DFT results

| crystal | space group | system | method | remark | result |
|---|---|---|---|---|---|
| PtCo5Al6 | Cmmm, no. 65 | - | PBEsol | - | magnetization M 0.12 μB per atom |
| Zr3PtO | Cmcm, no. 63 | - | r2SCAN | - | worst-axis ρ_0λ 22.2 ×10⁻¹⁶ Ω m² |
| Ag2POF5 | Imm2, no. 44 | - | PBEsol | - | average electronic part of the relative permittivity 2.422; static refractive index n(0) averaged over directions 1.556 |
| SrGa4O7 | Pmn21, no. 31 | - | r2SCAN | - | spontaneous polarisation 84.1 μC/cm2; upper bound on the polarization switching barrier 42.5 meV/atom; upper bound to the double-well depth of the polar distortion -11.4 meV/atom; ideal polarisation reversal field (upper limit) 19.2 MV/cm; total-energy difference E(nonpolar reference) − E(polar) -11.4 meV/atom |
| Na2NiO2 | Cmc21 | holes | r2SCAN+U with spin–orbit coupling | - | Seebeck coefficient (1e+18 cm⁻³ doping, 300 K) 814 μV K⁻¹; Seebeck coefficient (1e+19 cm⁻³ doping, 300 K) 616 μV K⁻¹; Seebeck coefficient (1e+20 cm⁻³ doping, 300 K) 418 μV K⁻¹; Seebeck coefficient (1e+21 cm⁻³ doping, 300 K) 222 μV K⁻¹ |
| Ti8In | I4/mmm | - | mBEEF | doubtful: it includes the strain energy of another functional's geometry | E_f -0.07 eV atom⁻¹ |
| LaZrCo2Si2 | P-3m1, no. 164 | under biaxial strain of -1% in the (0001) plane | r2SCAN | - | length of lattice vector a 4.107 Å; unit cell dimension c 7.185 Å; mass per unit volume 6.396 g/cc; nearest-neighbor distance averaged over all atoms 2.566 Å; d_min(Zr–first shell) 2.613 Å; longest center-to-vertex distance in the Zr coordination polyhedron 2.804 Å |
| Rb3TeO4F | P-43m, no. 215 | - | r2SCAN | - | E above hull 18 meV/atom; atomization energy per atom 3.66 eV atom⁻¹; mass per unit volume 3.78 g/cc; formation enthalpy with spin-orbit coupling -1.794 eV atom⁻¹ |
| FeNi2BeB2 | Fmm2, no. 42 | - | r2SCAN | - | E_f -0.20 eV atom⁻¹ |
| Y5Ir4Sn | P4/mmm, no. 123 | - | r2SCAN | - | ε_1 at 633 nm -6.4; imaginary part of the dielectric constant at a wavelength of 633 nm 12 |
| Na2TcPb | P4/nmm, no. 129 | - | r2SCAN | - | magnetization M 0.00 μB per atom |
| PrMnGe | P4/nmm, no. 129 | - | r2SCAN | - | C11 145 GPa; C12 29.7 GPa; C13 47.2 GPa; C33 125 GPa; C44 52.2 GPa; C66 61.3 GPa |